Computed values

| Formula | Space group | Case | Method | Remark | Result |
|---|---|---|---|---|---|
| Ba2AgCuS2F2 | P-4m2 | holes | r2SCAN+SOC | - | Seebeck coefficient at 300 K and a carrier concentration of 1e+18 cm⁻³ 646 μV/K; Seebeck coefficient at 300 K and a carrier concentration of 1e+19 cm⁻³ 448 μV/K; Seebeck coefficient at 300 K and a carrier concentration of 1e+20 cm⁻³ 252 μV/K; Seebeck coefficient at 300 K and a carrier concentration of 1e+21 cm⁻³ 71 μV/K |
| LiCl·H2O | Cmcm | electrons | r2SCAN+SOC | - | Seebeck coefficient at 300 K and a carrier concentration of 1e+18 cm⁻³ -398 μV/K; Seebeck coefficient at 300 K and a carrier concentration of 1e+19 cm⁻³ -208 μV/K; Seebeck coefficient at 300 K and a carrier concentration of 1e+20 cm⁻³ -66 μV/K |
| triclinic BaAg₂SnSeS₃ | P1 | mobile electrons | r2SCAN+SOC | The undoped crystal's own electrons and holes change the coefficient by 10 μV/K or more up to 10¹⁸ per cm³ at 900 K, and the second set's often at heavier doping and lower temperature too. Those values hang on the gap, and on giving electrons and holes the same relaxation time. r2SCAN usually makes a gap too narrow. HSE06 gives these bands a gap of 1.21 eV | Seebeck coefficient at 300 K and a carrier concentration of 1e+18 cm⁻³ -346 μV/K; Seebeck coefficient at 300 K and a carrier concentration of 1e+19 cm⁻³ -162 μV/K; Seebeck coefficient at 300 K and a carrier concentration of 1e+20 cm⁻³ -46 μV/K |
| orthorhombic CuGeIrS₄ | Imma | hole carriers | r2SCAN+SOC | The undoped crystal's own electrons and holes change the coefficient by 10 μV/K or more up to 10¹⁹ per cm³ at 900 K, and the second set's often at heavier doping and lower temperature too. Those values, of which some even have their sign reversed, hang on the gap, and on giving electrons and holes the same relaxation time. r2SCAN usually makes a gap too narrow. HSE06 gives these bands a gap of 1.37 eV | Seebeck coefficient at 300 K and a carrier concentration of 1e+18 cm⁻³ 557 μV/K; Seebeck coefficient at 300 K and a carrier concentration of 1e+19 cm⁻³ 361 μV/K; Seebeck coefficient at 300 K and a carrier concentration of 1e+20 cm⁻³ 182 μV/K; Seebeck coefficient at 300 K and a carrier concentration of 1e+21 cm⁻³ 75 μV/K |
| monoclinic Ca₃MoO₆ | P2₁/c | mobile electrons | HSE06+SOC | - | Seebeck coefficient at 300 K and a carrier concentration of 1e+18 cm⁻³ -556 μV/K; Seebeck coefficient at 300 K and a carrier concentration of 1e+19 cm⁻³ -361 μV/K; Seebeck coefficient at 300 K and a carrier concentration of 1e+20 cm⁻³ -193 μV/K; Seebeck coefficient at 300 K and a carrier concentration of 1e+21 cm⁻³ -92 μV/K |
| RhAsTe | P213 | electrons | HSE06+SOC | - | Seebeck coefficient at 300 K and a carrier concentration of 1e+18 cm⁻³ -649 μV/K; Seebeck coefficient at 300 K and a carrier concentration of 1e+19 cm⁻³ -451 μV/K; Seebeck coefficient at 300 K and a carrier concentration of 1e+20 cm⁻³ -256 μV/K; Seebeck coefficient at 300 K and a carrier concentration of 1e+21 cm⁻³ -94 μV/K |
| monoclinic BaCaSiS₄ | P2₁/m | mobile electrons | HSE06+SOC | - | Seebeck coefficient at 300 K and a carrier concentration of 1e+18 cm⁻³ -466 μV/K; Seebeck coefficient at 300 K and a carrier concentration of 1e+19 cm⁻³ -271 μV/K; Seebeck coefficient at 300 K and a carrier concentration of 1e+20 cm⁻³ -103 μV/K; Seebeck coefficient at 300 K and a carrier concentration of 1e+21 cm⁻³ -27 μV/K |
| orthorhombic Cu₂C₃N₃H₃I₂ | Cmc2₁ | mobile electrons | r2SCAN+SOC | The undoped crystal's own electrons and holes change the coefficient by 10 μV/K or more up to 10¹⁹ per cm³ at 900 K, and the second set's often at heavier doping and lower temperature too. Those values, of which some even have their sign reversed, hang on the gap, and on giving electrons and holes the same relaxation time. r2SCAN usually makes a gap too narrow. HSE06 gives these bands a gap of 2.00 eV | Seebeck coefficient at 300 K and a carrier concentration of 1e+18 cm⁻³ -660 μV/K; Seebeck coefficient at 300 K and a carrier concentration of 1e+19 cm⁻³ -462 μV/K; Seebeck coefficient at 300 K and a carrier concentration of 1e+20 cm⁻³ -267 μV/K; Seebeck coefficient at 300 K and a carrier concentration of 1e+21 cm⁻³ -93 μV/K |
| monoclinic ZnBeS₂ | Cm | mobile electrons | r2SCAN+SOC | - | Seebeck coefficient at 300 K and a carrier concentration of 1e+18 cm⁻³ -466 μV/K; Seebeck coefficient at 300 K and a carrier concentration of 1e+19 cm⁻³ -273 μV/K; Seebeck coefficient at 300 K and a carrier concentration of 1e+20 cm⁻³ -117 μV/K; Seebeck coefficient at 300 K and a carrier concentration of 1e+21 cm⁻³ -30 μV/K |
| orthorhombic PbLa₃VO₈ | Cmcm | mobile electrons | r2SCAN+SOC | - | Seebeck coefficient at 300 K and a carrier concentration of 1e+18 cm⁻³ -734 μV/K; Seebeck coefficient at 300 K and a carrier concentration of 1e+19 cm⁻³ -536 μV/K; Seebeck coefficient at 300 K and a carrier concentration of 1e+20 cm⁻³ -338 μV/K; Seebeck coefficient at 300 K and a carrier concentration of 1e+21 cm⁻³ -149 μV/K |
| Th2B2C3 | Pnnm | electrons | HSE06+SOC | - | Seebeck coefficient at 300 K and a carrier concentration of 1e+18 cm⁻³ -13 μV/K; Seebeck coefficient at 300 K and a carrier concentration of 1e+19 cm⁻³ -12 μV/K; Seebeck coefficient at 300 K and a carrier concentration of 1e+20 cm⁻³ -12 μV/K; Seebeck coefficient at 300 K and a carrier concentration of 1e+21 cm⁻³ -11 μV/K |
| rhombohedral Ba₃Sc₄O₉ | R3̄m | hole carriers | HSE06+SOC | - | Seebeck coefficient at 300 K and a carrier concentration of 1e+18 cm⁻³ 534 μV/K; Seebeck coefficient at 300 K and a carrier concentration of 1e+19 cm⁻³ 337 μV/K; Seebeck coefficient at 300 K and a carrier concentration of 1e+20 cm⁻³ 156 μV/K; Seebeck coefficient at 300 K and a carrier concentration of 1e+21 cm⁻³ 79 μV/K |
| rhombohedral TlAsF₆ | R3̄ | mobile electrons | r2SCAN+SOC | - | Seebeck coefficient at 300 K and a carrier concentration of 1e+18 cm⁻³ -579 μV/K; Seebeck coefficient at 300 K and a carrier concentration of 1e+19 cm⁻³ -382 μV/K; Seebeck coefficient at 300 K and a carrier concentration of 1e+20 cm⁻³ -194 μV/K; Seebeck coefficient at 300 K and a carrier concentration of 1e+21 cm⁻³ -61 μV/K |
| monoclinic SrPO₃F | P2₁/c | mobile electrons | HSE06+SOC | - | Seebeck coefficient at 300 K and a carrier concentration of 1e+18 cm⁻³ -399 μV/K; Seebeck coefficient at 300 K and a carrier concentration of 1e+19 cm⁻³ -209 μV/K; Seebeck coefficient at 300 K and a carrier concentration of 1e+20 cm⁻³ -66 μV/K |
| GaAl3N4 | Cm | holes | r2SCAN+SOC | - | Seebeck coefficient at 300 K and a carrier concentration of 1e+18 cm⁻³ 567 μV/K; Seebeck coefficient at 300 K and a carrier concentration of 1e+19 cm⁻³ 371 μV/K; Seebeck coefficient at 300 K and a carrier concentration of 1e+20 cm⁻³ 194 μV/K; Seebeck coefficient at 300 K and a carrier concentration of 1e+21 cm⁻³ 98 μV/K |
| MgCd7Te8 | F-43m | electrons | HSE06+SOC | - | Seebeck coefficient at 300 K and a carrier concentration of 1e+18 cm⁻³ -218 μV/K; Seebeck coefficient at 300 K and a carrier concentration of 1e+19 cm⁻³ -73 μV/K |
| cubic Ag₃CrO₄F | P4̄3m | mobile electrons | r2SCAN+SOC | The undoped crystal's own electrons and holes change the coefficient by 10 μV/K or more up to 10¹⁸ per cm³ at 900 K, and the second set's often at heavier doping and lower temperature too. Those values hang on the gap, and on giving electrons and holes the same relaxation time. r2SCAN usually makes a gap too narrow. HSE06 gives these bands a gap of 2.45 eV | Seebeck coefficient at 300 K and a carrier concentration of 1e+18 cm⁻³ -680 μV/K; Seebeck coefficient at 300 K and a carrier concentration of 1e+19 cm⁻³ -482 μV/K; Seebeck coefficient at 300 K and a carrier concentration of 1e+20 cm⁻³ -287 μV/K; Seebeck coefficient at 300 K and a carrier concentration of 1e+21 cm⁻³ -120 μV/K |
| rhombohedral Cs₂Cd(SeO₃)₂ | R3̄m | mobile electrons | r2SCAN+SOC | - | Seebeck coefficient at 300 K and a carrier concentration of 1e+18 cm⁻³ -470 μV/K; Seebeck coefficient at 300 K and a carrier concentration of 1e+19 cm⁻³ -276 μV/K; Seebeck coefficient at 300 K and a carrier concentration of 1e+20 cm⁻³ -110 μV/K; Seebeck coefficient at 300 K and a carrier concentration of 1e+21 cm⁻³ -14 μV/K |
| tetragonal CuInSiTe₄ | I4̄ | mobile electrons | r2SCAN+SOC | The undoped crystal's own electrons and holes change the coefficient by 10 μV/K or more up to 10¹⁸ per cm³ at 900 K, and the second set's often at heavier doping and lower temperature too. Those values hang on the gap, and on giving electrons and holes the same relaxation time. r2SCAN usually makes a gap too narrow. HSE06 gives these bands a gap of 1.51 eV | Seebeck coefficient at 300 K and a carrier concentration of 1e+18 cm⁻³ -524 μV/K; Seebeck coefficient at 300 K and a carrier concentration of 1e+19 cm⁻³ -328 μV/K; Seebeck coefficient at 300 K and a carrier concentration of 1e+20 cm⁻³ -152 μV/K; Seebeck coefficient at 300 K and a carrier concentration of 1e+21 cm⁻³ -51 μV/K |
| C40 CrSi₂ | - | hole carriers | r2SCAN+SOC | The undoped crystal's own electrons and holes change the coefficient by 10 μV/K or more up to 10¹⁹ per cm³ at 600 K and up to 10²⁰ at 900 K, and the second set's often at heavier doping and lower temperature too. Those values hang on the gap, and on giving electrons and holes the same relaxation time. HSE06 gives these bands a gap of 1.37 eV | Seebeck coefficient at 300 K and a carrier concentration of 1e+18 cm⁻³ 608 μV/K; Seebeck coefficient at 300 K and a carrier concentration of 1e+19 cm⁻³ 410 μV/K; Seebeck coefficient at 300 K and a carrier concentration of 1e+20 cm⁻³ 219 μV/K; Seebeck coefficient at 300 K and a carrier concentration of 1e+21 cm⁻³ 89 μV/K |
| orthorhombic Ca₃CrN₄ | Pnma | mobile electrons | r2SCAN+SOC | - | Seebeck coefficient at 300 K and a carrier concentration of 1e+18 cm⁻³ -579 μV/K; Seebeck coefficient at 300 K and a carrier concentration of 1e+19 cm⁻³ -381 μV/K; Seebeck coefficient at 300 K and a carrier concentration of 1e+20 cm⁻³ -191 μV/K; Seebeck coefficient at 300 K and a carrier concentration of 1e+21 cm⁻³ -60 μV/K |
| hexagonal LiTbGe | P6̄2m | mobile electrons | HSE06 | - | Seebeck coefficient at 300 K and a carrier concentration of 1e+18 cm⁻³ -41 μV/K; Seebeck coefficient at 300 K and a carrier concentration of 1e+19 cm⁻³ -45 μV/K; Seebeck coefficient at 300 K and a carrier concentration of 1e+20 cm⁻³ -41 μV/K; Seebeck coefficient at 300 K and a carrier concentration of 1e+21 cm⁻³ -10 μV/K |
| monoclinic ordered Sn₀.₂₅Ge₀.₇₅S | Pm | mobile electrons | r2SCAN+SOC | The undoped crystal's own electrons and holes change the coefficient by 10 μV/K or more up to 10¹⁸ per cm³ at 900 K, and the second set's often at heavier doping and lower temperature too. Those values hang on the gap, and on giving electrons and holes the same relaxation time. r2SCAN usually makes a gap too narrow. HSE06 gives these bands a gap of 1.45 eV | Seebeck coefficient at 300 K and a carrier concentration of 1e+18 cm⁻³ -530 μV/K; Seebeck coefficient at 300 K and a carrier concentration of 1e+19 cm⁻³ -334 μV/K; Seebeck coefficient at 300 K and a carrier concentration of 1e+20 cm⁻³ -154 μV/K; Seebeck coefficient at 300 K and a carrier concentration of 1e+21 cm⁻³ -46 μV/K |
| orthorhombic Sr₃Al₂Ge₂ | Immm | hole carriers | r2SCAN+SOC | The undoped crystal's own electrons and holes change the coefficient by 10 μV/K or more up to 10²¹ per cm³ at 300 K, up to 10²¹ at 600 K and up to 10²¹ at 900 K, and the second set's often at heavier doping and lower temperature too. Those values, of which some even have their sign reversed, hang on the overlap, and on giving electrons and holes the same relaxation time. r2SCAN can close a real gap. HSE06 gives these bands no gap | Seebeck coefficient at 300 K and a carrier concentration of 1e+18 cm⁻³ -2 μV/K; Seebeck coefficient at 300 K and a carrier concentration of 1e+19 cm⁻³ -2 μV/K; Seebeck coefficient at 300 K and a carrier concentration of 1e+20 cm⁻³ -2 μV/K; Seebeck coefficient at 300 K and a carrier concentration of 1e+21 cm⁻³ -6 μV/K |